Simulation summary

Calculations on Sr4CaSe5 (space group I4/mmm) with r²SCAN+rVV10 yield a shear modulus G of 31.8 GPa, a Young modulus of 78.1 GPa, a Poisson's ratio σ of 0.23, a mass density of 4.42 g/cm³, a K of 47.8 GPa and an A^U of 0.64. With r²SCAN+rVV10, we obtain for Nb2MoTe2Se4 (space group R3m) a bulk modulus K of 43 GPa. With r²SCAN with spin–orbit coupling, we obtain for LaMnF₅ (lanthanum manganese fluoride) (space group C2/c) a magnetocrystalline anisotropy energy per unit volume of 0.019 MJ/m³ and a magnetic anisotropy ΔE of 0.015 meV per magnetic atom. With GGA-PBEsol, we obtain for Hg₂Zn₃S₂Te₃ (space group Imm2) (+2% uniaxial deformation along [100], cell otherwise fixed) a strain energy of 2.811 meV atom⁻¹ and a uniaxial stress (tension positive) of 1.667 GPa. With GGA-PBEsol, we obtain for BaZnSbF (space group P4/nmm) an enthalpy of formation of -1.8 eV per atom. Calculations on Sc₈Li₃Mg intermetallic (space group Cm) with SevenNet-l3i5 (machine-learned potential) yield an enthalpy of formation of 0.1 eV per atom. With r²SCAN+U, we obtain for RbPu₃O₉ (rubidium plutonium oxide) (space group P1̄) an enthalpy of formation of -2.6 eV per atom. With PET-OMat-S (machine-learned potential), we obtain for CuNi₂IO₆ (space group R3) an elastic stiffness coefficient c44 of 25.92 GPa, a VRH Poisson's ratio of 0.384, a longitudinal sound velocity vl (polycrystalline) of 5.572 km s⁻¹, a polycrystalline transverse sound velocity of 2.415 km s⁻¹ and a Debye temperature ΘD from the average sound velocity of 364.3 K. With optB86b-vdW, we obtain for PbCoCu₂O₄ (lead cobalt copper oxide) (space group P4/mmm) a calculated band gap Eg of 0.0 eV. With r²SCAN, we obtain for Pt₂RhSb (platinum rhodium antimonide) (space group Cmmm) an average Bader volume of Pt of 17.6 Å3, an average Bader volume of Rh of 15.0 Å3 and an average Bader volume of Sb of 15.3 Å3. Calculations on a SnS/ZrS₂ van der Waals heterostructure with HSE06 with r²SCAN's spin-orbit shift (remark: unreliable, as it has next to no gap) yield a calculated bandgap of ZrS₂ of 1.981 eV and a calculated bandgap of SnS of 2.126 eV. Calculations on YRuP (yttrium ruthenium phosphide) (space group P6̄2m) with GGA-PBEsol (remark: doubtful) yield a phonon-induced electrical resistivity in the c direction at 300 K of 8.443 uOhm cm. Calculations on a neutral N vacancy in KBa7Hf8N16 (space group R-3m) (N-rich) with r²SCAN yield a defect formation energy of -0.8 eV. Calculations on Sc₃PdIn₃Ge₂ (scandium palladium indium germanide) (space group P6̄2m) with r²SCAN (remark: metallic, and in good metals electrons carry most of the heat) yield a Pugh ratio (K/G) of 2.56, a speed of longitudinal sound waves of 4.54 km s⁻¹, a shear-wave speed cs of 2.30 km s⁻¹, an average sound speed v_avg of 2.58 km s⁻¹, a θD of 283 K and a minimum phonon thermal conductivity of 0.69 W m⁻¹ K⁻¹. With r²SCAN, we obtain for the (110) surface of BaCd₄Ge₃ (barium cadmium germanide) (space group P4/mmm) a surface energy γ of 0.6 J m⁻². Calculations on TiW2CuCo8 (space group P3m1) with MACE-MPA-0 (machine-learned potential) yield a Voigt–Reuss–Hill shear modulus of 77.55 GPa, a polycrystalline Young's modulus (Hill) of 206.4 GPa, an elastic stiffness coefficient c11 of 331.0 GPa, an elastic stiffness coefficient c12 of 146.6 GPa, an elastic stiffness coefficient c13 of 138.3 GPa and an elastic stiffness coefficient c33 of 320.7 GPa. With r²SCAN+rVV10, we obtain for Cmcm SrSn(010)/Aea2 Si₂CN₄(100) a d_min (film–substrate) of 2.74 Å and an interfacial dipole of -0.58 eV. With r²SCAN, we obtain for Zr₂PtP (zirconium platinum phosphide) (space group P2₁/m) a CIELAB lightness L* of 72, an a* of 0.00, a yellowness (b*) of 1 and a CIE 1976 a,b chroma of 1. Calculations on Cs2KCo(CN)6 (space group P21/c) with r²SCAN yield a bulk modulus K of 17 GPa. Calculations on a pair made of antisite boron on the nitrogen sublattice and beryllium at the boron position in hexagonal BN with HSE06 yield an acceptor ionization energy (0/-1) of 2.93 eV, a (0/-1) acceptor level below the conduction band of 2.62 eV, a (-1/-2) double acceptor level above the valence band of 4.37 eV and a (-1/-2) double acceptor level below the conduction band of 1.19 eV. With r²SCAN, we obtain for URu₂Zn intermetallic (space group P4/mmm) an electric field gradient Vzz at Ru of -9.82 ×10²¹ V/m², a ηQ(Ru) of 0.22, an unsigned quadrupole coupling constant (QCC) of Ru of 109 MHz, a highest-frequency Ru NQR line of 32.5 MHz, an electric field gradient Vzz at Zn of -0.23 ×10²¹ V/m² and a ηQ(Zn) of 0.00. With r²SCAN+rVV10, we obtain for a neutral native bromine interstitial in MoOBr₄ (space group I4) (30-atom supercell, referenced to the pure elements) a defect formation energy of 1.0 eV. Calculations on Pr₃Co₄Sn₁₃ intermetallic (space group Pm3̄n) with r²SCAN (remark: 4f levels left out) yield a calculated band gap Eg of 0.0 eV. Calculations on La₃BiSe₂ (lanthanum bismuth selenide) (space group P3̄m1) (+1.5% equibiaxial strain in (0001), other strain components zero) with r²SCAN yield a DOS near EF (about ±0.2 eV) of 0.507 states/eV per atom, a strain energy of 6.072 meV atom⁻¹ and a mean in-plane stress σ∥ (positive = tensile) of 2.027 GPa.